Simulation summary

CsFe2SnBr8 (space group P1, no. 1) by r2SCAN+U+rVV10 → total spin moment per formula unit 0.00 μB
ScTi4C5 (space group I4/m, no. 87) by DFT (r2SCAN) → total spin moment per formula unit 0.00 μB
VNbO4 (space group I-4m2, no. 119) by DFT (PBEsol) (remark: doubtful; another spin order may be lower) → total spin moment per formula unit 1.83 μB
Bi3Pt3O11 (space group Pn-3, no. 201) by DFT (r2SCAN) → total spin moment per formula unit 0.00 μB
LiMg4Sb2As (space group R-3m, no. 166) by DFT (r2SCAN) → total spin moment per formula unit 0.00 μB
PuPt4Ge12 (space group Im-3, no. 204) by DFT (r2SCAN) → total spin moment per formula unit 0.00 μB
Hg(SH)Br (space group P63mc) by r2SCAN+rVV10 → total spin moment per formula unit 0.00 μB
Y2CBi (space group P63/mmc, no. 194) by DFT (r2SCAN) → total spin moment per formula unit 0.00 μB
NaBiO2 (space group C2/c, no. 15) by r2SCAN+rVV10 → total spin moment per formula unit 0.00 μB
Fe6NO (space group R-3, no. 148) by DFT (r2SCAN) (remark: another spin order may be lower) → total spin moment per formula unit 17.50 μB
Ca3La2Ag3ScF18 (space group P3, no. 143) by PBE0 → total spin moment per formula unit 0.00 μB
Sr3Hg9TeS11 (space group P1) by r2SCAN+rVV10 → total spin moment per formula unit 0.00 μB
Ba2Sb3As (space group Pm, no. 6) by r2SCAN+rVV10 → total spin moment per formula unit 0.00 μB
LiSrCuCl6 (space group P312, no. 149) by DFT (PBEsol) (remark: another spin order may be lower) → total spin moment per formula unit 2.00 μB
Ba2ThZrO6 (space group C2/m, no. 12) by DFT (r2SCAN) → total spin moment per formula unit 0.00 μB
Mg3Ti2B2O4 (space group R-3m, no. 166) by DFT (r2SCAN) → total spin moment per formula unit 0.00 μB